Simulation summary

We ran HSE on tetragonal CaAg₂GeS₄ (P4̄2m) and found that its calculated band gap is 1.89 eV.
We ran r²SCAN+rVV10 on triclinic C₁₀H₆Te₂ (P1̄) and found that its calculated band gap is 2.07 eV.
We ran r²SCANh on orthorhombic ordered In₀.₇₅Al₀.₂₅Sb (Pmm2) and found that its calculated band gap is 0.94 eV.
We ran HSE on CrIr2 (Cmcm) and found that its calculated band gap is 0.00 eV.
We ran HSE on triclinic C₁₆H₁₇ClN₄OS (P1̄) and found that its calculated band gap is 3.93 eV.
When NiCuS2 (P-4m2) is calculated with rev-vdW-DF2, the calculated band gap is 0.00 eV.
We ran HSE on a (112̄0) surface slab of Fe₆Co (about 10 Å thick ({321} on the underlying cubic axes), with Al for the outermost Fe) and found that its calculated band gap is 0.00 eV.
We ran r²SCAN+SOC on a (0 1 0)-oriented surface of monoclinic Ca₃YHf₂As₆ (C2/m) (17.8 Å film) and found that its calculated band gap is 0.00 eV.
We ran r²SCAN on Na3MnV2Se6 (C2/m) and found that its calculated band gap is 0.00 eV.
When a substitutionally disordered alloy of Mg(VₓAl₁₋ₓ)₂O₄ (x = 0.375) (I4₁/amd) is calculated with HSE, the calculated band gap is 2.88 eV.
We ran r²SCAN on tetragonal SrCoPH (P4/nmm) and found that its calculated band gap is 0.00 eV.
We ran GW (G0W0@r²SCAN) on Al4CO4 (Cmc21) (+4.5% shear strain between [010] and [100]) and found that its calculated band gap is 6.03 eV.
We ran HSE on monoclinic Ca₃ZrNb₂N₆ (C2/m) and found that its calculated band gap is 0.00 eV.
When MgAl2Se2S2 (P-4) is calculated with HSE, the calculated band gap is 4.04 eV.
When 1T-Li₂NiO₂ (spins parallel) is calculated with r²SCAN50, the calculated band gap is 9.36 eV.
We ran r²SCAN on tetragonal La₂Pd₃CuSb₄ (P4̄m2) and found that its calculated band gap is 0.00 eV.
When cubic Mg₆MnO₈ (Fm3̄m) is calculated with GW (G0W0@r²SCAN), the calculated band gap is 5.31 eV.
When BaAl4As2O12 (I4/m) is calculated with HSE, the calculated band gap is 5.92 eV.
When Si3As2O9 (P63/m) is calculated with HSE, the calculated band gap is 6.51 eV.
We ran HSE on a (010) surface slab of PtNi₂ (about 11 Å thick, with Co for the outermost Ni) and found that its calculated band gap is 0.00 eV.
We ran an optimally tuned hybrid with spin-orbit coupling on double perovskite Ba2MgWO6 (Fm-3m) (on the r2SCAN structure) and found that its calculated band gap is 4.90 eV.
When rhombohedral In₇P₂As₅ (R3m) is calculated with r²SCAN+D3(BJ)-ATM, the calculated band gap is 0.35 eV.
When rhombohedral Ba₂LaTaO₆ (R3̄) (-2% biaxial strain in the (0001) plane) is calculated with HSE, the calculated band gap is 4.93 eV.
When monoclinic Bi₃OsO₇ (P2₁) is calculated with HSE, the calculated band gap is 1.57 eV.